compound; space group; method; result; expt.
Ce₂Co₃Si₅; Ibam, no. 72; r2SCAN meta-GGA; "E_hull 0.0 meV per atom; E_coh per atom 5.24 eV atom⁻¹; total DOS at the Fermi energy 0.36 per eV per atom; unrenormalised electronic heat capacity coefficient 8.5 mJ/(mol K²); ρ 6.55 g cm⁻³"; -
La₂Ru₃Sn₅; Ibam, no. 72; r2SCAN meta-GGA; "E_hull 4 meV per atom; E_coh per atom 4.82 eV atom⁻¹; total DOS at the Fermi energy 0.22 per eV per atom; unrenormalised electronic heat capacity coefficient 5.1 mJ/(mol K²); ρ 8.67 g cm⁻³; formation energy per atom including spin-orbit coupling -0.517 eV atom⁻¹"; -
TaFe4Rh; F-43m; r2SCAN meta-GGA; "E_hull 67 meV per atom; E_coh per atom 5.46 eV atom⁻¹; total DOS at the Fermi energy 1.09 per eV per atom; unrenormalised electronic heat capacity coefficient 15.36 mJ/(mol K²); ρ 10.86 g cm⁻³; formation energy per atom including spin-orbit coupling -0.115 eV atom⁻¹"; -
YZrSi₂; Pmc2₁, no. 26; r2SCAN meta-GGA; "E_hull 70 meV per atom; E_coh per atom 5.66 eV atom⁻¹; total DOS at the Fermi energy 0.41 per eV per atom; unrenormalised electronic heat capacity coefficient 3.84 mJ/(mol K²); ρ 5.02 g cm⁻³"; -
Ca3Ni2Si4; C2/m; r2SCAN meta-GGA; "E_hull 43 meV per atom; E_coh per atom 4.39 eV atom⁻¹; total DOS at the Fermi energy 0.33 per eV per atom; unrenormalised electronic heat capacity coefficient 7.11 mJ/(mol K²); ρ 3.28 g cm⁻³"; -
KH₂TeCl₈; P1̄, no. 2; r2SCAN+rVV10; "E_hull 46 meV per atom; E_coh per atom 2.47 eV atom⁻¹; total DOS at the Fermi energy 0.26 per eV per atom; unrenormalised electronic heat capacity coefficient 7.4 mJ/(mol K²); ρ 2.34 g cm⁻³; formation energy per atom including spin-orbit coupling -0.915 eV atom⁻¹"; -
V₄W₃Mo₄; I4/mmm, no. 139; r2SCAN meta-GGA; "E_hull 18 meV per atom; E_coh per atom 6.02 eV atom⁻¹; total DOS at the Fermi energy 0.56 per eV per atom; unrenormalised electronic heat capacity coefficient 14.4 mJ/(mol K²); ρ 11.62 g cm⁻³; formation energy per atom including spin-orbit coupling -0.095 eV atom⁻¹"; -
V2Pd9Pt; P4/mmm; r2SCAN meta-GGA; "E_hull 40 meV per atom; E_coh per atom 4.54 eV atom⁻¹; total DOS at the Fermi energy 0.90 per eV per atom; unrenormalised electronic heat capacity coefficient 25.4 mJ/(mol K²); ρ 11.83 g cm⁻³; formation energy per atom including spin-orbit coupling -0.212 eV atom⁻¹"; -
NiGeTe4; P2/m; r2SCAN+rVV10; "E_hull 88 meV per atom; E_coh per atom 3.22 eV atom⁻¹; total DOS at the Fermi energy 0.58 per eV per atom; unrenormalised electronic heat capacity coefficient 8.16 mJ/(mol K²); ρ 6.95 g cm⁻³; formation energy per atom including spin-orbit coupling -0.064 eV atom⁻¹"; -
MoFeGa; P6̄2m, no. 189; r2SCAN meta-GGA; "E_hull 186 meV per atom; E_coh per atom 4.35 eV atom⁻¹; total DOS at the Fermi energy 0.44 per eV per atom; unrenormalised electronic heat capacity coefficient 3.12 mJ/(mol K²); ρ 8.97 g cm⁻³"; -
Sc₅HfPd₆; Immm, no. 71; r2SCAN meta-GGA; "E_hull 12 meV per atom; E_coh per atom 5.12 eV atom⁻¹; total DOS at the Fermi energy 0.68 per eV per atom; unrenormalised electronic heat capacity coefficient 19.2 mJ/(mol K²); ρ 8.01 g cm⁻³; formation energy per atom including spin-orbit coupling -0.858 eV atom⁻¹"; -
Ti₆GeC₃; P2₁/m, no. 11; r2SCAN meta-GGA; "E_hull 108 meV per atom; E_coh per atom 6.26 eV atom⁻¹; total DOS at the Fermi energy 0.58 per eV per atom; unrenormalised electronic heat capacity coefficient 13.7 mJ/(mol K²); ρ 5.03 g cm⁻³"; -
CaZn₂Al₂; P4/nmm, no. 129; r2SCAN meta-GGA; "E_hull 42 meV per atom; E_coh per atom 2.74 eV atom⁻¹; total DOS at the Fermi energy 0.35 per eV per atom; unrenormalised electronic heat capacity coefficient 4.10 mJ/(mol K²); ρ 3.89 g cm⁻³"; -
413 MAX phase AlTi₄N₃; -; r2SCAN meta-GGA; "E_hull 0.0 meV per atom; E_coh per atom 6.23 eV atom⁻¹; total DOS at the Fermi energy 0.15 per eV per atom; unrenormalised electronic heat capacity coefficient 2.80 mJ/(mol K²); ρ 4.81 g cm⁻³"; Sommerfeld coefficient 8.16 mJ/(mol K²) (adiabatic calorimetry), density 4.7 g/cm³ (413 MAX phase)
PdAuSn₄; P4/mmm, no. 123; r2SCAN meta-GGA; "E_hull 34 meV per atom; E_coh per atom 3.61 eV atom⁻¹; total DOS at the Fermi energy 0.39 per eV per atom; unrenormalised electronic heat capacity coefficient 5.52 mJ/(mol K²); ρ 8.94 g cm⁻³; formation energy per atom including spin-orbit coupling -0.186 eV atom⁻¹"; -
La6Ru2N; P21/c; r2SCAN meta-GGA; "E_hull 25 meV per atom; E_coh per atom 5.10 eV atom⁻¹; total DOS at the Fermi energy 0.76 per eV per atom; unrenormalised electronic heat capacity coefficient 16.11 mJ/(mol K²); ρ 7.06 g cm⁻³"; -